Computed values

C$_{2}$Gd (C2/c, #15) was studied in PBEsol (remark: another spin order may be lower), where its magnetic moment equals 6.88 μB/formula unit.
Al$_{3}$CoO$_{6}$ (Cm, #8) was studied in r2SCAN, where its total magnetic moment per formula unit equals 0.00 μ_B.
Within r2SCAN, BaKLu$_{3}$O$_{6}$ (C2, #5) is found to have a magnetic moment of 0.00 μB/formula unit.
GeS$_{3}$Sr (P2$_{1}$/c, #14) was studied in r²SCAN+rVV10, where its total spin moment equals 0.00 μB/formula unit.
Nd2Ni2Ga (Immm) was studied in r2SCAN (remark: 4f moments left out), where its magnetic moment equals 0.00 μB per formula unit.
NbNi$_{2}$Pd (P2$_{1}$/m, #11) was studied in r2SCAN, where its magnetic moment per formula unit equals 0.00 μB.
Al$_{2}$OsPTh (I4mm, #107) was studied in r2SCAN, where its total spin moment per formula unit equals 0.00 μB.
Within HSE06+D3, Ag$_{2}$PbS$_{2}$Se (Cmc2$_{1}$, #36) is found to have a magnetic moment of 0.00 μB/formula unit.
Within rev-vdW-DF2, scacchite (Cl$_{2}$Mn) (remark: in its own antiferromagnetic order) is found to have a total spin moment of 0.00 μB/formula unit.
Cd$_{2}$O$_{8}$Sn$_{3}$ (C2/m, #12) was studied in r2SCAN, where its net magnetic moment equals 0.00 μB per formula unit.
Within HISS, Mg$_{3}$Rh$_{4}$V (P4/mmm, #123) (remark: other calculations of this phase find no net moment) is found to have a total magnetic moment per formula unit of 1.50 μB.
ClIO$_{6}$Y$_{2}$ (P2$_{1}$2$_{1}$2, #18) was studied in r2SCAN, where its total magnetic moment per formula unit equals 0.00 μB.